When Ti5In2 in C2/m is calculated with PET-OMat-S (machine-learned potential), the unit cell volume is 257.5 Å³, the number of formula units Z is 2 and the volume per atom is 18.39 Å³.
When Sc3GaZr3O12 in R3 is calculated with r²SCAN, the volume of the unit cell (hexagonal axes) is 646.4 Å³ and the number of atoms in the cell is 57.
When SnGeSi10 in Cm is calculated with r²SCAN, the volume of the unit cell is 512.0 Å³ and the number of formula units Z is 2.
We ran r2SCAN+rVV10 on C11H7BF9N3 in P21 and found that its conventional cell volume is 633.0 Å³ and its number of atoms in the cell is 62.
We ran SevenNet-0 (machine-learned potential) on ScFe2 in Fd-3m and found that its volume of the conventional unit cell is 337.0 Å³ and its number of formula units Z is 8.
When Ag2SnBr6 in R-3 is calculated with r2SCAN+rVV10, the conventional cell volume (hexagonal axes, Z = 3) is 763.3 Å³ and the volume per atom is 28.27 Å³.
We ran HSE06+D3 on HfZrS3Se in C2/m and found that its volume of the unit cell (24 atoms) is 570.3 Å³ and its volume per atom is 23.76 Å³.
We ran r²SCAN on Zr7N8 in P-1 and found that its conventional cell volume is 189.8 Å³ and its number of atoms in the cell is 15.
We ran r²SCAN on Ba2FeH6 in Fm-3m and found that its unit cell volume (36 atoms) is 482.4 Å³ and its volume per atom is 13.40 Å³.
We ran r2SCAN+D3(BJ) on Mg2BiSbO6 in R-3 and found that its unit cell volume (hexagonal axes, 30 atoms) is 390.8 Å³ and its volume per atom is 13.03 Å³.
We ran r²SCAN on ZrCo5 in F-43m and found that its unit-cell volume is 303.4 Å³, its number of atoms in the cell is 24 and its volume per atom is 12.64 Å³.
When Hf2TiSnO8 in P2 is calculated with r²SCAN, the unit cell volume (12 atoms) is 159.6 Å³.
When Cs2CaCl2I2 in I4/mmm is calculated with GGA-PBEsol, the unit-cell volume (14 atoms) is 550.5 Å³ and the volume per atom is 39.32 Å³.
When monoclinic indium monoselenide in C2/m is calculated with r2SCAN+D3(BJ), the unit cell volume (Z = 4) is 214.9 Å³.
When Ba2MgCu3Sb4 in P-4m2 is calculated with r²SCAN, the cell volume V (Z = 1) is 250.1 Å³.
We ran r²SCAN on CuTcO4 in I-4 and found that its cell volume V (12 atoms) is 247.3 Å³.
We ran r2SCAN+U+rVV10 on TlCrBrCl2 in P4/mmm and found that its cell volume V is 126.3 Å³ and its number of atoms in the cell is 5.
When Hf2VS4Te2 in P3m1 is calculated with rev-vdW-DF2, the unit-cell volume (9 atoms) is 207.4 Å³ and the volume per atom is 23.04 Å³.
We ran GGA-PBEsol on Ca4BiAs in I4mm and found that its unit-cell volume is 351.9 Å³ and its number of atoms in the cell is 12.
When RuPdGe2 in P4/mmm is calculated with DFT-LDA, the unit cell volume (4 atoms) is 56.52 Å³ and the volume per atom is 14.13 Å³.
We ran DFT-LDA on B2 nickel monoaluminide in Pm-3m and found that its cell volume V is 22.83 Å³, its number of atoms in the cell is 2 and its volume per atom is 11.41 Å³.
When Mo3Te4Se2 in P3m1 is calculated with r2SCAN+rVV10, the unit cell volume is 221.7 Å³ and the number of atoms in the cell is 9.
When MgZnTe2 in P-4m2 is calculated with PBEsol+D3(BJ), the volume of the unit cell (4 atoms) is 117.6 Å³ and the volume per atom is 29.40 Å³.
When Ba2TiVS6 in C2/m is calculated with r²SCAN, the unit cell volume is 3632 Å³ and the number of atoms in the cell is 160.
When MgSn2O5 in Cmcm is calculated with GGA-PBEsol, the cell volume (Z = 4) is 418.9 Å³.
When ScInN2 in P3m1 is calculated with GGA-PBEsol, the volume of the unit cell is 58.80 Å³, the number of formula units Z is 1 and the volume per atom is 14.70 Å³.
We ran r2SCAN+rVV10 on K4AgTe3 in I4/mcm and found that its unit-cell volume (Z = 4) is 1038 Å³.
We ran r²SCAN on ZrRhPdCu in F-43m and found that its cell volume V is 245.4 Å³ and its number of atoms in the cell is 16.
We ran OFR2 on ZrNH in P4222 and found that its unit cell volume is 132.0 Å³, its number of atoms in the cell is 12 and its volume per atom is 11.00 Å³.
When Ni2AuCuIn8 in P422 is calculated with PET-MAD-S 1.6 (machine-learned potential), the unit cell volume (Z = 1) is 234.4 Å³ and the volume per atom is 19.53 Å³.
We ran r²SCAN on La2AgAl2 in C2/m and found that its unit cell volume (20 atoms) is 523.8 Å³.
We ran r2SCAN+rVV10 on C12H32S2Si4 in P-1 and found that its volume of the conventional unit cell (Z = 1) is 490.0 Å³ and its volume per atom is 9.800 Å³.